DFT results

| Formula | Symmetry | Theory | Result |
|---|---|---|---|
| Mg6Sn2Si | Immm | r²SCAN | average on-site IFC (Mg) 63 N/m; average on-site IFC (Sn) 108 N/m; average on-site IFC (Si) 97 N/m |
| trigonal ZnMgSrF6 | P-31c | r²SCAN | average on-site IFC (Sr) 122 N/m; average on-site IFC (Mg) 206 N/m; average on-site IFC (Zn) 191 N/m; average on-site IFC (F) 103 N/m |
| Ba(OH)2·3H2O | Pnma | r2SCAN+rVV10 | average on-site IFC (Ba) 108 N/m; average on-site IFC (O) 413 N/m; average on-site IFC (H) 228 N/m |
| K2NiF4-type Rb2MgF4 | I4/mmm | r²SCAN | average on-site IFC (Rb) 53 N/m; average on-site IFC (Mg) 182 N/m; average on-site IFC (F) 81 N/m |
| Zr3Ti2Ga3 | P63/mcm | r²SCAN | average on-site IFC (Zr) 139 N/m; average on-site IFC (Ti) 123 N/m; average on-site IFC (Ga) 124 N/m |
| AlB2-type NbB2 | - | r²SCAN | average on-site IFC (Nb) 234 N/m; average on-site IFC (B) 248 N/m |
| polar OsLiO3 | - | r²SCAN | average on-site IFC (Li) 62 N/m; average on-site IFC (Os) 563 N/m; average on-site IFC (O) 229 N/m |
| tetragonal Cu2PrSi2 | I4/mmm | r²SCAN | average on-site IFC (Pr) 139 N/m; average on-site IFC (Cu) 91 N/m; average on-site IFC (Si) 153 N/m |